orthorhombic NbTi3Si4 in Pmm2 by DFT (PBEsol) -> bulk modulus K 155 GPa
Sr3Mg2Bi4 in C2/m by r²SCAN+rVV10 -> bulk modulus K 34 GPa
Bi16Ge16IrTe47 in Cm by r²SCAN+rVV10 -> bulk modulus K 26 GPa
hexagonal TmV6Sn6 in P6/mmm by DFT (r2SCAN) -> bulk modulus K 130 GPa
tetragonal silver orthosilicate in P4_2/n by DFT (r2SCAN) -> bulk modulus K 72 GPa
tetragonal NaSr2 in P4/nmm by DFT (r2SCAN) -> bulk modulus K 11 GPa
rhombohedral Mg5BeSSe5 in R3 by DFT (r2SCAN) -> bulk modulus K 55 GPa
La4Pt5Au2 in P2/m by DFT (r2SCAN) -> bulk modulus K 93 GPa
rhombohedral Sc2Pd4ZnIn in R-3m by PET-OMAD-S (machine-learned potential) -> bulk modulus K 128 GPa
orthorhombic Y2IrGe in Amm2 by DFT (r2SCAN) -> bulk modulus K 101 GPa
monoclinic Al2SSeTe in Cm by SevenNet-l3i5 (machine-learned potential) -> bulk modulus K 24 GPa
tetragonal BaCrS2 in P4/nmm by DFT (r2SCAN) -> bulk modulus K 56 GPa
tetragonal IrRh4In5 in P4/mmm by DFT (PBEsol) -> bulk modulus K 180 GPa
bilayer manganite Sr2LaMn2O7 by r²SCAN+U -> bulk modulus K 153 GPa
monoclinic Mg2ScHf3N6 in C2/m by DFT (r2SCAN) -> bulk modulus K 215 GPa
cubic PtNi in P2_13 by DFT (r2SCAN) (remark: doubtful: the cell is unstable against strain in DFT) -> bulk modulus K 201 GPa
tetragonal LuMnCoSi2 in P4/nmm by DFT (r2SCAN) -> bulk modulus K 149 GPa
rhombohedral HgCd5S4Te2 in R3 by PET-MAD-S 1.6+D3(BJ) (machine-learned potential) -> bulk modulus K 51 GPa
cubic MgMoRu2 in Fm-3m by DFT (r2SCAN) -> bulk modulus K 229 GPa
Mn5Sn in P-62m by DFT (r2SCAN) -> bulk modulus K 75 GPa
rhombohedral La8AsP3Te4 in R-3m by r²SCAN+rVV10 -> bulk modulus K 68 GPa
HfPd3In2 in P4/mmm by DFT (r2SCAN) -> bulk modulus K 135 GPa
Cs2NaCeCl6 in Fm-3m by r²SCAN+U -> bulk modulus K 20 GPa
tetragonal tricobalt boride in I-4 by DFT (r2SCAN) -> bulk modulus K 251 GPa